Calculated properties

formula	space group	theory	result
Cu5Au2Al2	C2/m, #12	r2SCAN meta-GGA	real part of the relative permittivity at 633 nm -14; Im(ε) at 633 nm 14
TiNb2AuN	P4/mmm, #123	r2SCAN meta-GGA	real part of the relative permittivity at 633 nm 2.7; Im(ε) at 633 nm 27
Mg2MnNi2	Immm, #71	r2SCAN meta-GGA	real part of the relative permittivity at 633 nm -7.4; Im(ε) at 633 nm 18
W2Co21B6	Fm-3m, #225	r2SCAN meta-GGA	Im(ε) at 633 nm 28
La2RhGa2	C2/m, #12	r2SCAN meta-GGA	real part of the relative permittivity at 633 nm -5.0; Im(ε) at 633 nm 16
Ba3Cu2Zn4	P-6m2, #187	r2SCAN meta-GGA	real part of the relative permittivity at 633 nm -11; Im(ε) at 633 nm 10
Ni3InAs	Pbcm, #57	r2SCAN meta-GGA	real part of the relative permittivity at 633 nm -3.4; Im(ε) at 633 nm 15
Hf4NiSi	I422, #97	r2SCAN meta-GGA	real part of the relative permittivity at 633 nm -6.5; Im(ε) at 633 nm 16